First-principles data

KScP2O6 (P-31c) by DFT-r2SCAN -> volume of the unit cell 274.4 Å³, number of formula units Z 2